DFT results

trigonal SrLaAg2Sn2 [P-3m1] by vdW-DF-cx -> unit-cell volume 161.1 Å³, number of atoms in the cell 6
orthorhombic InGaAl3Sb5 [Imm2] by PET-OMat-S (machine-learned potential) -> unit-cell volume 627.3 Å³, number of formula units Z 2
triclinic BaSbO2(OH)3 [P1] by r2SCAN+rVV10 -> volume of the unit cell 106.7 Å³, number of atoms in the cell 10
1T-Gd2CCl2 [P-3m1] by PET-OMat-S+D3(BJ) (machine-learned potential) -> conventional cell volume (Z = 1) 110.0 Å³
orthorhombic ordered Sn0.125Ge0.25Si0.625 [Pmm2] by OFR2 -> unit-cell volume (8 atoms) 176.7 Å³, volume per atom 22.09 Å³
tetragonal ScAlSi [P4/nmm] by r²SCAN -> unit cell volume 102.9 Å³, number of formula units Z 2, volume per atom 17.15 Å³
orthorhombic ZrTi5AlAs2 [Amm2] by HSE06 -> unit-cell volume 305.3 Å³, number of formula units Z 2
tetragonal LiAg2TaSe4 [I-4] by PBEsol -> cell volume V 402.5 Å³, number of formula units Z 2
tetragonal LaSnH [P4/nmm] by r²SCAN -> unit cell volume (Z = 2) 145.3 Å³, volume per atom 24.22 Å³
Ir2RhPt [P4mm] by PBEsol -> volume of the unit cell (Z = 1) 56.65 Å³
A15 Nb3Ga by PET-OMAD-S (machine-learned potential) -> volume of the unit cell 134.4 Å³, number of formula units Z 2
rhombohedral Ga5Al2P3Sb4 [R3m] by r²SCAN -> volume of the conventional unit cell (hexagonal axes, 42 atoms) 1056 Å³
Sc6Te5S [C2/m] by r²SCAN -> cell volume (24 atoms) 583.9 Å³
orthorhombic ordered Ga0.2Al0.8Sb [Imm2] by PET-MAD-S 1.6 (machine-learned potential) -> volume of the conventional unit cell 588.6 Å³, number of atoms in the cell 20
monoclinic CaInSn4 [C2/m] by HISS (remark: doubtful: it relaxed to a cell whose proportions differ from the given one's by over 8%) -> cell volume (12 atoms) 335.8 Å³, volume per atom 27.98 Å³
trigonal Y3PdZn2 [P-3m1] by PBEsol -> volume of the conventional unit cell (6 atoms) 128.5 Å³